Computed values

rhombohedral AlC2CsO6 (space group No. 148) by PBEsol+D3(BJ) -> cell volume V (hexagonal axes, Z = 3) 381.5 Å³
diamond cubic Si by DFT-PBE -> cell volume V (8 atoms) 163.5 Å³
monoclinic Cu2In2Pd3 (space group No. 12) by BEEF-vdW -> cell volume V (Z = 2) 229.8 Å³, volume per atom 16.41 Å³
hexagonal Ir2Mg3RhSn3 (space group No. 189) by DFT (LDA) -> cell volume V 156.0 Å³, number of atoms in the cell 9